DFT results

C5H5Cs (Pnma) | r2SCAN+rVV10 | mean Bader charge (Cs): 0.83 e | mean Bader charge (C): -0.17 e | mean Bader charge (H): 0.00 e
Hf4AuZnN2 (P-6m2) | r2SCAN meta-GGA | mean Bader charge (Hf): 1.66 e | mean Bader charge (Au): -1.49 e | mean Bader charge (Zn): -1.11 e | mean Bader charge (N): -2.02 e
calcium palladium germanide Ca2Pd6Ge (#166) | r2SCAN meta-GGA | mean Bader charge (Ca): 1.41 e | mean Bader charge (Pd): -0.52 e | mean Bader charge (Ge): 0.31 e
Ca4LaO(BO3)3 (Cm) | r2SCAN meta-GGA | mean Bader charge (Ca): 1.62 e | mean Bader charge (La): 2.17 e | mean Bader charge (B): 2.40 e | mean Bader charge (O): -1.58 e
Sc-Rh-Cu-In compound Sc2RhCuIn4 (#38) | r2SCAN meta-GGA | mean Bader charge (Sc): 1.53 e | mean Bader charge (Rh): -1.38 e | mean Bader charge (Cu): -0.83 e | mean Bader charge (In): -0.21 e
barium aluminum selenide BaAl4Se7 (#31) | r2SCAN+rVV10 | mean Bader charge (Ba): 1.57 e | mean Bader charge (Al): 2.23 e | mean Bader charge (Se): -1.50 e
RbIO2F2 (#29) | r2SCAN meta-GGA | mean Bader charge (Rb): 0.92 e | mean Bader charge (I): 2.82 e | mean Bader charge (O): -1.14 e | mean Bader charge (F): -0.73 e
C10H8Br2Cl2N2Pt (#2) | r2SCAN+rVV10 | mean Bader charge (N): -1.26 e | mean Bader charge (H): 0.12 e | mean Bader charge (Pt): 0.74 e | mean Bader charge (C): 0.19 e | mean Bader charge (Br): -0.04 e | mean Bader charge (Cl): -0.53 e
cobalt platinum iridium oxide CoPtIrO6 (#163) | r2SCAN+U | mean Bader charge (Co): 1.51 e | mean Bader charge (Pt): 1.71 e | mean Bader charge (Ir): 2.17 e | mean Bader charge (O): -0.90 e
Mo-Ni-Ga compound MoNi6Ga (#123) | r2SCAN meta-GGA | mean Bader charge (Mo): 0.78 e | mean Bader charge (Ni): -0.20 e | mean Bader charge (Ga): 0.40 e
barium aluminum fluoride BaAlF5 (#15) | r2SCAN meta-GGA | mean Bader charge (Ba): 1.76 e | mean Bader charge (Al): 2.64 e | mean Bader charge (F): -0.88 e
francium mercury fluoride Fr2Hg2F7 (#12) | r2SCAN meta-GGA | mean Bader charge (Fr): 0.95 e | mean Bader charge (Hg): 1.43 e | mean Bader charge (F): -0.68 e
TcHF6 (#2) | r2SCAN+rVV10 | mean Bader charge (Tc): 2.71 e | mean Bader charge (H): 0.75 e | mean Bader charge (F): -0.58 e
Th2AsI2 (#164) | r2SCAN+rVV10 | mean Bader charge (Th): 1.70 e | mean Bader charge (As): -2.02 e | mean Bader charge (I): -0.69 e
Sc-Mg-Zr compound ScMgZr4 (#11) | r2SCAN meta-GGA | mean Bader charge (Sc): 1.13 e | mean Bader charge (Mg): 1.15 e | mean Bader charge (Zr): -0.57 e
YGaSn2 (P4/mmm) | r2SCAN meta-GGA | mean Bader charge (Y): 1.56 e | mean Bader charge (Ga): -0.44 e | mean Bader charge (Sn): -0.56 e
Ti-Co-Rh compound Ti6Co2Rh (#71) | r2SCAN meta-GGA | mean Bader charge (Ti): 1.03 e | mean Bader charge (Co): -1.81 e | mean Bader charge (Rh): -2.54 e
Zr-Pd-Zn compound Zr2Pd2Zn3 (#12) | r2SCAN meta-GGA | mean Bader charge (Zr): 1.57 e | mean Bader charge (Pd): -1.32 e | mean Bader charge (Zn): -0.17 e
iron selenide FeSe2 (#64) | r2SCAN+rVV10 | mean Bader charge (Fe): 0.85 e | mean Bader charge (Se): -0.43 e
Ba-Mg compound BaMg6 (#62) | r2SCAN meta-GGA | mean Bader charge (Ba): 1.00 e | mean Bader charge (Mg): -0.12 e
InPo (#160) | r2SCAN+rVV10 | mean Bader charge (In): 0.46 e | mean Bader charge (Po): -0.46 e
NaMg2Se2O7H (#62) | r2SCAN meta-GGA | mean Bader charge (Na): 0.89 e | mean Bader charge (Mg): 1.77 e | mean Bader charge (H): 0.59 e | mean Bader charge (Se): 2.05 e | mean Bader charge (O): -1.30 e
magnesium palladium phosphide MgPd6P (#148) | r2SCAN meta-GGA | mean Bader charge (Mg): 1.60 e | mean Bader charge (Pd): -0.34 e | mean Bader charge (P): 0.42 e
Sr-La-Au compound SrLa2Au2 (#127) | r2SCAN meta-GGA | mean Bader charge (Sr): 0.93 e | mean Bader charge (La): 1.29 e | mean Bader charge (Au): -1.76 e